First-principles data

r2SCAN meta-GGA run on Ni3Se4O10Cl2 in C2/m finished: unit cell volume (38 atoms) = 551.0 Å³
SCAN run on TiBi in Pm-3m, no. 221 finished: unit cell volume (Z = 1) = 42.27 Å³
r2SCAN+rVV10 run on La6PdSe5 in C2/m, no. 12 finished: unit cell volume (Z = 2) = 675.8 Å³
DFT (PBEsol) run on InAl2NAs2 in I-4m2, no. 119 finished: unit cell volume (12 atoms) = 227.6 Å³, volume per atom = 18.96 Å³
DFT (PBEsol) run on CdSnAs2 in R-3m finished: unit cell volume (hexagonal axes, Z = 3) = 266.3 Å³
DFT (PBEsol) run on MgHgO2 in P3m1 finished: unit cell volume (4 atoms) = 57.48 Å³
DFT (PBE) run on ordered Hf0.5Ti0.5N in P4/mmm, no. 123 finished: unit cell volume = 43.39 Å³, number of atoms in the cell = 4
DFT (PBE) run on MoAl in Cmmm, no. 65 finished: unit cell volume = 61.36 Å³, number of atoms in the cell = 4
PET-OMAD-S (machine-learned potential) run on MoRuSi in F-43m, no. 216 finished: unit cell volume (12 atoms) = 190.2 Å³
optB88-vdW run on Na7Co2O6 in C2/c, no. 15 finished: unit cell volume = 852.6 Å³, number of atoms in the cell = 60
DFT (PBEsol) run on Zn2SnS2Se in Imm2, no. 44 finished: unit cell volume (12 atoms) = 229.8 Å³
DFT (PBEsol) run on zinc indium selenide (ZnIn2Se4) in Fd-3m, no. 227 finished: unit cell volume = 1371 Å³, number of formula units Z = 8, volume per atom = 24.48 Å³
r2SCAN meta-GGA run on ErCoB in Pnma finished: unit cell volume = 169.4 Å³, number of atoms in the cell = 12
MS1 run on Cd2SSe in R3m, no. 160 finished: unit cell volume (hexagonal axes) = 329.2 Å³, number of formula units Z = 3
MACE-MPA-0 (machine-learned potential) run on AcCuOTe in P4/nmm, no. 129 finished: unit cell volume (Z = 2) = 175.0 Å³, volume per atom = 21.87 Å³
BEEF-vdW run on Ru2Ge in Pnma finished: unit cell volume (Z = 4) = 170.1 Å³
HSE06 hybrid DFT run on delta′-Ti2N in I41/amd finished: unit cell volume (12 atoms) = 148.5 Å³
r2SCAN+rVV10 run on Sc3Zn2Al in Cmmm, no. 65 finished: unit cell volume (12 atoms) = 223.0 Å³
r2SCAN+D4 run on ThAsS in P4/nmm, no. 129 finished: unit cell volume (6 atoms) = 134.2 Å³
SevenNet-l3i5+D3(BJ) (machine-learned potential) run on MgCd4Te5 in R3m, no. 160 finished: unit cell volume (hexagonal axes) = 1032 Å³, number of formula units Z = 3
DFT (PBE) run on TiW3Cu4 in I4mm, no. 107 finished: unit cell volume = 229.9 Å³, number of atoms in the cell = 16
DFT (PBEsol) run on In2GaN3 in Imm2, no. 44 finished: unit cell volume = 168.1 Å³, number of atoms in the cell = 12
DFT (PBE) run on Cs3Tl3SnBi2 in Pmn21 finished: unit cell volume (Z = 2) = 918.4 Å³
DFT (PBEsol) run on Sb2O2Se in I4/mmm, no. 139 finished: unit cell volume (10 atoms) = 165.2 Å³
r2SCAN+D4 run on Ta3Nb2O11Cl2 in Amm2, no. 38 finished: unit cell volume = 563.0 Å³, number of atoms in the cell = 36
r2SCAN meta-GGA run on LiSiBO4 in C222_1, no. 20 finished: unit cell volume = 525.3 Å³, number of formula units Z = 8
LAK run on Ba2PdH4 in I4/mmm, no. 139 finished: unit cell volume (Z = 2) = 264.2 Å³
r2SCAN meta-GGA run on AgRhMo2O8 in P-3m1, no. 164 finished: unit cell volume (Z = 1) = 178.7 Å³
r2SCAN meta-GGA run on Fr2LiAsO4 in Cmc2_1, no. 36 finished: unit cell volume = 635.2 Å³, number of atoms in the cell = 32
r2SCAN meta-GGA run on V2RhC in R-3m, no. 166 finished: unit cell volume (hexagonal axes) = 136.7 Å³, number of atoms in the cell = 12, volume per atom = 11.39 Å³
DFT (PBE) run on CsReF6 in R-3m, no. 166 finished: unit cell volume (hexagonal axes, Z = 3) = 490.1 Å³, volume per atom = 20.42 Å³
r2SCAN meta-GGA run on In4NPAs2 in Amm2, no. 38 finished: unit cell volume = 386.7 Å³, number of formula units Z = 2